Simulation summary

When MnZrS3 (#11) is calculated with r2SCAN meta-GGA, the Curie Weiss temperature is -221 K.
We ran r2SCAN meta-GGA on Sc2Pd6B (R-3m) and found that its reflectance (450 nm) is 58 %, its reflectance (550 nm) is 59 %, its reflectance (633 nm) is 55 % and its reflectance (650 nm) is 54 %.
We ran GGA-PBEsol on ScPb2TaO6 (P4/mmm) (at 16 GPa) (remark: doubtful) and found that its electron effective mass is 0.41 electron masses.
When amorphous Si60Zn40 oxide is calculated with r2SCAN+rVV10 (remark: a learned potential made the glass; this method failed its lab check; its conductivities tend to be low), the Allen-Feldman thermal conductivity at 300 K is 0.692 W/(m K) and the thermal diffusivity at 300 K is 0.346 mm²/s.
We ran r2SCAN meta-GGA on La3MnPd12 (#123) and found that its elastic constant (C11) is 170 GPa, its elastic constant (C12) is 99.0 GPa, its elastic constant (C13) is 105 GPa, its elastic constant (C33) is 172 GPa, its elastic constant (C44) is 51.1 GPa and its elastic constant (C66) is 45.7 GPa.
When interstitial Al (Al_i) in ZB indium phosphide (growth conditions most conducive to defect formation) is calculated with r2SCAN+rVV10 with HSE06 band edges, the formation energy with Fermi level at valence band top (charge +3) is 0.51 eV, the formation energy with Fermi level at valence band top (charge +2) is 1.22 eV, the formation energy with Fermi level at valence band top (charge +1) is 2.32 eV and the formation energy with Fermi level at valence band top (charge 0) is 3.73 eV.
We ran r2SCAN meta-GGA on Pd5PtAl6 (#71) and found that its permittivity at 633 nm (ε1) is -7.1 and its permittivity at 633 nm (ε2) is 1.7.
When Rb2HAsO4·6H2O (#9) is calculated with r2SCAN meta-GGA, the electron density of states mass is 0.54 m_e, the effective density of conduction states at 300 K is 1e+19 per cm³, the distance to the next conduction band is 0.68 eV, the hole mass is 23 m_e, the hole density of states mass is 12 m_e and the effective density of valence states at 300 K is 9.9e+20 per cm³.
We ran r2SCAN meta-GGA on hcp technetium (#194) and found that its colour CIELAB (L*) is 84, its colour CIELAB (a*) is 1, its colour CIELAB (b*) is 0.00 and its colour CIELAB (C*) is 1.
When Ti4NbCo (#123) is calculated with r2SCAN meta-GGA, the site moments (Co) is 1.20 μB.
We ran r2SCAN meta-GGA on PdAuSn4 (#14) and found that its field gradient Vzz (Pd) is 4.37 ×10²¹ V/m², its field gradient's asymmetry (Pd) is 0.64, its quadrupole coupling size (Pd) is 69.8 MHz and its highest NQR line (Pd) is 19.6 MHz.
When HfV5 (#65) (cell parameters taken from NbV5) is calculated with HSE06 hybrid DFT, the theoretical band gap is 0.00 eV.
When KNa4CuO2Se (#123) is calculated with HSE06 hybrid DFT, the theoretical least direct gap is 2.92 eV and the theoretical band gap with spin-orbit coupling is 2.76 eV.
We ran HSE06 hybrid DFT on Hg vacancy in HgCd3Te4 (P-4m2) (remark: further charges may be stable) and found that its transition level above valence band (+2/0) is 0.19 eV, its transition level below conduction band (+2/0) is 0.92 eV, its transition level above valence band (0/-2) is 0.50 eV and its transition level below conduction band (0/-2) is 0.61 eV.
When LaSbS3 (#62) is calculated with HSE06 hybrid DFT, the theoretical band gap is 1.59 eV.
We ran r2SCAN with HSE06 band edges on N replacing Ge (N_Ge) in cubic magnesium germanide (growth conditions most conducive to defect formation) and found that its formation energy with Fermi level in mid gap is 2.47 eV.
When RbBaZrNbO6 (F-43m) is calculated with r2SCAN meta-GGA, the formation energy is -3.17 eV per atom.
We ran r2SCAN meta-GGA on Ni3GeSe2S2 (#5) and found that its Neel temperature is 232 K, its mean field temperature is 360 K, its Curie Weiss temperature is 181 K, its magnon bandwidth is 265 meV, its fastest magnon speed is 33 km/s and its slowest magnon speed is 25 km/s.
We ran r2SCAN+rVV10 with HSE06 band edges on hexagonal Tb (0001) on cubic AlSb (110) (remark: this method failed a lab check: a barrier's change between two metals on one substrate; 4f levels left out) and found that its electron barrier is 0.73 eV and its hole barrier is 0.82 eV.
When Ti2Pd9Ag (#123) is calculated with r2SCAN meta-GGA, the states at the Fermi level per eV per atom of its element (Ti 3d) is 0.45, the states at the Fermi level per eV per atom of its element (Pd 4d) is 0.47 and the states at the Fermi level per eV per atom of its element (Ag 4d) is 0.10.
We ran HSE06 hybrid DFT on Co3IrTe8 (C2/m) and found that its theoretical band gap with spin-orbit coupling is 0.00 eV.
We ran r2SCAN meta-GGA on Cd2SiO4 (Fddd) and found that its formation energy is -2.07 eV per atom.
When Fe5Ga (#65) is calculated with r2SCAN meta-GGA, the colour CIELAB (L*) is 78, the colour CIELAB (a*) is 1, the colour CIELAB (b*) is 4 and the colour CIELAB (C*) is 4.
When BaPd3P2(20-1) surface (#12) is calculated with r2SCAN meta-GGA, the work function is 3.33 eV.
When Co3Ag (Pmmn) is calculated with EAM (force field), the shear modulus (Hill average) is 44.45 GPa, the Young's modulus (Hill average) is 122.0 GPa, the Poisson's ratio (Hill average) is 0.372, the longitudinal speed of sound in a polycrystal is 4.860 km/s, the transverse speed of sound in a polycrystal is 2.193 km/s and the elastic Debye temperature is 314.9 K.
When L12-ordered AgAu3 is calculated with r2SCAN meta-GGA, the interband ε2 (3 eV) is 7.9 and the interband ε2 (5 eV) is 4.2.
We ran r2SCAN meta-GGA on EuMoCoP2 (I-4m2) (on the lattice of EuFeCoP2) and found that its lowest optical phonon at the zone centre (negative if imaginary) is 118.3 cm⁻¹.
We ran r2SCAN with HSE06 band edges on a Pt2Si/InP (100) stack (remark: this method failed a lab check: a barrier's change between two contacts on one III–V crystal; this method failed a lab check: a barrier's change between two nitrides or other such compounds on Si or Ge) and found that its electron barrier is 0.453 eV and its hole barrier is 0.883 eV.
We ran r2SCAN meta-GGA on B2 ScIr(100) surface (outermost layer half a plane of Ir, subsurface Sc) and found that its tensile surface stress averaged over directions is 1.6 N/m.
When Pd (111) on top of C49-structured TiSi2 (111) is calculated with r2SCAN+rVV10, the spacing is 1.48 Å.
When Mg4PdAgAu2 (#166) is calculated with r2SCAN meta-GGA, the mean Bader basin volume (Mg) is 5.7 Å³, the mean Bader basin volume (Pd) is 26.4 Å³, the mean Bader basin volume (Ag) is 24.9 Å³ and the mean Bader basin volume (Au) is 31.3 Å³.
When BaAgIn2 (#166) is calculated with r2SCAN meta-GGA, the electrons per atom (filled shells, In 5p) is 2.5 and the band centre from the Fermi level (filled shells, In 5p) is -1.92 eV.